* Tl₂LaCl₅ (Pnma): an estimate of Ce³⁺'s light (r2SCAN+U ΔSCF and a learned potential's force constants) estimated ΔE_Stokes(Ce³⁺) 0.12 eV, estimated spectral width of each of the two luminescence bands of trivalent cerium at room temperature 132 meV